At the r²SCAN+rVV10 level, CuCdAlTe<sub>3</sub> in C222<sub>1</sub> shows a volume of the unit cell of 704.6 Å³ and a number of atoms in the cell of 24.
At the PBEsol level, K<sub>8</sub>Na<sub>4</sub>P<sub>2</sub>BiSb in Imm2 shows a volume of the unit cell of 1080 Å³ and a number of atoms in the cell of 32.
According to r²SCAN, SrAgPdGe<sub>2</sub> in I-4m2 has a volume of the unit cell of 205.5 Å³ and a number of atoms in the cell of 10.
According to PBEsol, CsCl-type ScRu has a volume of the unit cell of 31.76 Å³ and a number of formula units Z of 1.